r2SCAN meta-GGA gives the La-Ni-Rh-Ga compound LaNiRhGa2 in No. 129 a unit-cell volume (Z = 2) of 179.5 Å³. HSE06+D3(BJ) gives 1T-PdSe2 in P-3m1 a unit-cell volume (3 atoms) of 55.73 Å³. DFT (PBEsol) gives the Sr-Ca-Ru-Ga compound Sr7CaRu4Ga4 in No. 160 a unit cell volume (hexagonal axes, 48 atoms) of 1500 Å³ and a volume per atom of 31.24 Å³. revPBE predicts that Si2CGe in No. 160 has a unit cell volume (hexagonal axes) of 188.8 Å³ and a number of atoms in the cell of 12. MACE-MPA-0 (machine-learned potential) gives the gallium arsenide GaAs in No. 119 a unit cell volume (Z = 2) of 94.51 Å³. r2SCAN+U+rVV10 predicts that the cesium magnesium manganese bromide CsMgMnBr5 in No. 15 has a unit cell volume of 1058 Å³ and a number of formula units Z of 4. DFT-LDA gives the Ta-Pd compound TaPd3 in No. 194 a volume of the unit cell of 116.9 Å³ and a number of atoms in the cell of 8. HSE06 hybrid DFT predicts that Cd2Zn2STe3 in No. 5 has a cell volume V of 469.9 Å³ and a number of formula units Z of 2. DFT (PBEsol) gives rock salt BiY in No. 225 a unit cell volume of 243.0 Å³ and a number of formula units Z of 4. PET-OMat-S (machine-learned potential) gives the La-Au-Al compound LaAu2Al in No. 166 (remark: doubtful: it relaxed to a cell whose proportions differ from the given one's by over 8%) a volume of the unit cell (hexagonal axes, 12 atoms) of 273.8 Å³. rVV10 predicts that SiNH6F in No. 160 has a unit-cell volume (hexagonal axes) of 277.2 Å³ and a number of formula units Z of 3. DFT (PBE) gives the silver chromium sulfide AgCrS2 in No. 12 a unit cell volume of 311.7 Å³ and a number of atoms in the cell of 16. r2SCAN meta-GGA gives the lead gallium niobium oxide Pb2GaNbO6 in No. 146 a cell volume V (hexagonal axes) of 380.1 Å³ and a number of atoms in the cell of 30. HSE06 hybrid DFT predicts that Ti4N in Cmmm has a unit cell volume of 144.0 Å³ and a number of formula units Z of 2. r2SCAN meta-GGA gives La4Pt3Ga in Pmm2 a volume of the unit cell of 207.8 Å³ and a number of formula units Z of 1. MACE-MPA-0 (machine-learned potential) gives Pb5C4Ge in No. 160 a cell volume V (hexagonal axes) of 630.1 Å³ and a number of atoms in the cell of 30. r2SCAN meta-GGA gives LuSiGeTaO8 in No. 119 a volume of the conventional unit cell (24 atoms) of 271.2 Å³. r2SCAN+D3(BJ) predicts that B3 MgSe has a cell volume (Z = 4) of 207.2 Å³. r2SCAN+rVV10 predicts that La6As2PTe3 in No. 12 has a unit-cell volume (Z = 2) of 748.3 Å³. r2SCAN meta-GGA predicts that the lithium platinum oxide LiPtO2 in No. 47 has a volume of the conventional unit cell (Z = 1) of 44.96 Å³ and a volume per atom of 11.24 Å³. r2SCAN meta-GGA predicts that the yttrium copper magnesium sulfide YCuMgS3 in No. 62 has a unit cell volume of 438.2 Å³ and a number of formula units Z of 4. DFT-LDA predicts that GeInSb3Te7 in No. 156 has a unit cell volume of 359.2 Å³ and a number of atoms in the cell of 12. r2SCAN meta-GGA predicts that MoPAs in No. 36 has a unit cell volume (12 atoms) of 190.1 Å³. r2SCAN meta-GGA gives anatase HfO2 a cell volume of 165.8 Å³ and a number of formula units Z of 4.